## Sc3IrO [Pm-3m]
r2SCAN results
C_abs/V of a small sphere in water (400–700 nm): 22 μm²/μm³
C_abs/V of a small sphere in water (700–1350 nm): 8.9 μm²/μm³

## MnPd7Sb2 [I4/mmm]
r2SCAN results
C_abs/V of a small sphere in water (400–700 nm): 17 μm²/μm³
C_abs/V of a small sphere in water (700–1350 nm): 5.4 μm²/μm³

## BaAg2Bi2O6 [C2/m]
r2SCAN results
C_abs/V of a small sphere in water (400–700 nm): 5.9 μm²/μm³
C_abs/V of a small sphere in water (700–1350 nm): 10 μm²/μm³

## TiCoNiSi [F-43m]
r2SCAN results
C_abs/V of a small sphere in water (400–700 nm): 9.2 μm²/μm³
C_abs/V of a small sphere in water (700–1350 nm): 6.0 μm²/μm³